{"compound": "Sr2NiCoO6", "space_group": "I4/mmm", "method": "hybrid DFT (HSE06)", "sizes of the largest moments within atomic spheres (Co) [μB]": 2.47, "sizes of the largest moments within atomic spheres (Ni) [μB]": 1.06, "sizes of the largest moments within atomic spheres (O) [μB]": 0.21}